First-principles data

We ran r2SCAN meta-GGA on 2H-LiNbS2 [P63/mmc] and found that its modulus of elasticity in shear is 61.5 GPa, its elastic modulus is 149 GPa, its Poisson coefficient is 0.21, its crystal density is 4.29 g/cm^3, its bulk modulus −V(∂P/∂V) is 84.5 GPa and its elastic anisotropy index Aᵁ is 0.27.